Calculated properties

Na4SiS4 (P-421c) was studied in r2SCAN, where its unit-cell volume (18 atoms) equals 397.1 Å³.